First-principles data

## ScTeBr [#59]
r2SCAN+rVV10 shifted to the HSE06 gap results
calculated energy difference ΔE (absorption onset minus band gap): 0.54 eV
direct optical absorption onset E_onset at 10 μm⁻¹: 2.60 eV
α_dir(589 nm): 6.9 per μm
theoretical maximum power conversion efficiency of a 0.5 μm thick solar cell from direct absorption: 17.9 %

## Ca2Ir3AlSi4 [#115]
r2SCAN results
interband imaginary permittivity ε″ at 0.5 eV: 93
interband imaginary permittivity ε″ at 0.75 eV: 46
interband imaginary permittivity ε″ at 1 eV: 33
interband imaginary permittivity ε″ at 1.25 eV: 30
interband imaginary permittivity ε″ at 1.5 eV: 20
interband imaginary permittivity ε″ at 2 eV: 12

## KLiTlF5 [C2/c]
r2SCAN shifted to the HSE06 gap results
direct optical absorption onset E_onset at 1 μm⁻¹: 5.85 eV
calculated energy difference ΔE (absorption onset minus band gap): 0.61 eV
direct optical absorption onset E_onset at 10 μm⁻¹: 6.16 eV
α_dir(589 nm): 0.00 per μm
theoretical maximum power conversion efficiency of a 0.5 μm thick solar cell from direct absorption: 0.0 %

## BaCuAs [#194]
r2SCAN+rVV10 results
absorption cross section per unit volume of a small sphere in water from 400 to 700 nm: 13 μm²/μm³
absorption cross section per unit volume of a small sphere in water from 700 to 1350 nm: 1.2 μm²/μm³

## Mg2CoCr3S8 [R-3m]
HSE06 results
calculated direct band gap: 2.26 eV

## PtAu15 [#187]
r2SCAN results
unscreened free-carrier plasma energy ħω_p: 7.29 eV
lowest unscreened intraband plasma energy over electric-field directions: 7.23 eV
lowest plasmon energy ħω_pl: 22.43 eV
plasmonic FOM (−Re ε/Im ε) at 633 nm: 1.2
solar absorptance αs (opaque): 25 %
light transmittance τv of a 10 nm layer: 39 %

## Pd2OF3 [#6]
r2SCAN results
oxygen electric field gradient (Vzz): -14.6 ×10²¹ V/m²
O-site field-gradient asymmetry parameter: 0.15
magnitude of the O quadrupole coupling constant: 9.07 MHz
highest zero-field quadrupole resonance frequency of the O nuclei: 2.71 MHz

## K2TiF6 [P-3m1], electrons
HSE06 + spin-orbit coupling results
remark: The electrons are so heavy that they may hop rather than move in bands, which the calculation assumes
(PF/τ)_max (300 K): 6.9 ×10¹⁰ W/(m K² s)
(PF/τ)_max (600 K): 4.9 ×10¹⁰ W/(m K² s)
(PF/τ)_max (900 K): 3.6 ×10¹⁰ W/(m K² s)

## BaTaNbO6 [Cm], -0.75% uniaxial strain along [001]
HSE06+BSE results
EB of the lowest-lying direct exciton: 1.120 eV
optical gap (lowest bright exciton): 4.407 eV
n(589 nm) with excitonic effects: 2.076

## SnAs2O4 [#14], 300 K
r2SCAN results
cubic anharmonic force as a percentage of the harmonic force at classical thermal displacements: 16
Γ_4ph as a percentage of Γ_total for heat-carrying phonons: 22
coherence contribution to lattice thermal conductivity in percent: 26

## CaAl2Te4 [#125], biaxially strained by +0.5% in the (001) plane
WC results
atomic volume: 30.5 A^3/atom

## Rb2NbBr2I4 [#12]
PBEsol+DMFT results
max. long-lived d moment (PM state): 0.980 Bohr magnetons
highest instantaneous on-site magnetic moment of the d electrons: 1.723 Bohr magnetons

## Tl3PmEr2Se6 [#12]
r2SCAN+rVV10 shifted to the HSE06 gap results
refractive index at 589 nm for light polarized along b: 2.96
a-axis refractive index at 589 nm: 2.96
refractive index at 589 nm normal to the ab plane: 3.08

## Fm-3m NaI (100) on P63/m Ba4Ta2O9 (10-12)
r2SCAN+rVV10 results
separation work: 0.524 J m⁻²
closest atomic contact across the interface: 2.19 Å
interfacial dipole energy: 0.387 eV

## SrAg2SiSe3S [#1]
r2SCAN+rVV10 and r2SCAN results
remark: signs depend on the cell's orientation
d11: 1.6 pC/N
d12: -2.0 pC/N
d13: 3.2 pC/N
d14: -1.3 pC/N
d15: 13.4 pC/N
d16: 4.3 pC/N

## Au4Ga3Bi3 [#156], biaxially strained by +0.5% in the (0001) plane
PBEsol results
electronic density of states near the Fermi level (within about 0.2 eV): 0.385 states/eV per atom
strain energy: 0.399 meV per atom
half-trace of the in-plane stress tensor (compression negative): 0.473 GPa

## Tutton salt K2Cu(SeO4)2·6H2O
r2SCAN+U+rVV10 results
bulk elastic modulus: 29 GPa

## MnFeGe [#62]
r2SCAN results
resistivity–mean free path product along the worst axis: 15.9 ×10⁻¹⁶ Ω m²
spin polarization P of the electric current: 60 %

## P63/mmc CaIn2P2(0001) on R3m InSe(0001)
r2SCAN+rVV10 results
separation work: 0.80 J m⁻²
closest atomic contact across the interface: 3.23 Å
interfacial dipole energy: -0.21 eV

## amorphous Zr0.3333O0.6667, interstitial C (C_i)
HSE06 results
remark: this method missed its lab check; a learned potential made the glass; only 2 of 6 sites gave a value
spread (1σ) across sites of the vertical defect level above Ev for charge +2 to +1: 0.01 eV
spread (1σ) across sites of the vertical defect level above Ev for charge 0 to -1: 0.54 eV

## Ga4As3N [#215]
r2SCAN results
rms vibrational amplitude of gallium along a single axis at T = 298 K: 0.085 Å
rms vibrational amplitude of arsenic along a single axis at T = 298 K: 0.080 Å
rms vibrational amplitude of nitrogen along a single axis at T = 298 K: 0.079 Å

## CaIrGe [#129]
r2SCAN results
L* (CIELAB colour): 74
CIE 1976 a* coordinate: -3
color parameter b*: 10
CIELAB chroma C*: 11

## Li4Ir2ZnGe [#115]
r2SCAN results
atomic volume: 13.0 A^3/atom

## SrCa5Mg3 [#193]
r2SCAN results
resistivity–mean free path product along the worst axis: 26.4 ×10⁻¹⁶ Ω m²

## Ca4CmO(BO3)3 [#8]
r2SCAN shifted to the HSE06 gap results
direct optical absorption onset E_onset at 1 μm⁻¹: 5.85 eV
calculated energy difference ΔE (absorption onset minus band gap): 0.24 eV
direct optical absorption onset E_onset at 10 μm⁻¹: 6.21 eV
α_dir(589 nm): 0.00 per μm
theoretical maximum power conversion efficiency of a 0.5 μm thick solar cell from direct absorption: 0.0 %

## Y2Fe2Rh2IrB4 [#69]
r2SCAN results
Ir 5d electron count per atom (filled states): 7.8
iridium 5d band centre (filled states only, Fermi level at zero): -3.94 eV
B 2p electron count per atom (filled states): 2.6
boron 2p band centre (filled states only, Fermi level at zero): -4.24 eV

## Ca2Ga2O5 [Ima2], C substituting for O (4-fold site), 1 in 20
DD-r2SCANH results
calculated largest gap near EF: 4.362 eV
calculated energy separation between the highest filled and lowest empty states: 4.362 eV
total spin moment ms of the cell: 2 Bohr magnetons
largest single-site spin moment (m_max): 1.145 Bohr magnetons

## Y8Ge3PSe4 [#166]
r2SCAN results
absorption cross section per unit volume of a small sphere in water from 400 to 700 nm: 14 μm²/μm³
absorption cross section per unit volume of a small sphere in water from 700 to 1350 nm: 5.3 μm²/μm³

## MnGeO3 [C2/c], (010) surface, ending in 2 O over Mn
r2SCAN+U results
local moment on the manganese atoms nearest the surface: 4.04 Bohr magnetons

## C20H20Br4I2N4 [#2]
HSE06 results
calculated direct band gap: 3.19 eV
calculated Eg (with SOC): 3.16 eV
calculated Eg^dir (with SOC): 3.20 eV

## CdPb3SSe3 [#44], Imm2 configuration, 50% heteroatomic pairs
PBEsol results
E_f: -0.49 eV per atom

## CaFe3Ti4O12 [#204]
r2SCAN+U results
shear modulus of elasticity: 113 GPa
elastic modulus: 288 GPa
Poisson's coefficient ν: 0.28
crystal density: 4.69 g/cm^3
bulk modulus: 217 GPa
elastic anisotropy index Aᵁ: 0.11